- BAl3Sb4 [R3m], at 0.5 GPa: SCAN electronic density of states near the Fermi level (within about 0.2 eV) 0.031 states/eV per atom
- titanium silicide (Ti3Si) [Pm-3m]: DFT (r2SCAN) electric field gradient Vzz at Ti -4.32 ×10²¹ V/m², (Vxx − Vyy)/Vzz at the Ti site 0.00, magnitude of CQ(Ti) 25.8 MHz, highest ν_NQR(Ti) 5.53 MHz, electric field gradient Vzz at Si 0.00 ×10²¹ V/m²
- barium lutetium chromium sulfide (Ba3LuCrS6) [R-3c]: r²SCAN+rVV10 max. atomic-sphere spin moment ms 2.75 Bohr magnetons, splitting between spin-up and spin-down bands averaged over the top 1 eV of filled states 0.012 eV, avg. spin splitting (CBM to CBM + 1 eV) 0.015 eV, min E(other magnetic orders) − min E(altermagnetic orders) 0.8 meV per magnetic atom
- amorphous Hf0.44Si0.35Al0.21O1.895: r²SCAN+rVV10 (remark: a learned potential made the glass) phonon heat capacity Cv(500 K) in the harmonic approximation 0.490 J/(g K), phonon heat capacity Cv(600 K) in the harmonic approximation 0.514 J/(g K)